r²SCAN+rVV10 run on Zr6ON2 in P-31m finished: bulk elastic modulus = 174 GPa
PBEsol run on scandium zirconium sulfide (Sc4ZrS) in C2/c, external pressure of 2 GPa finished: density of states N(E) averaged over approximately E_F ± 0.4 eV = 1.010 states/eV per atom
r2SCAN run on ScZn on a ZnO (10-10) substrate finished: interfacial energy γ = -3.47 J/m²
r2SCAN run on intermetallic CaSc4Cu5 in P4/mmm finished: electric field gradient V_zz at Ca = -2.78 ×10²¹ V/m², Ca-site field-gradient asymmetry parameter = 0.00, abs(C_Q) for Ca = 2.74 MHz, highest NQR transition frequency for Ca = 0.588 MHz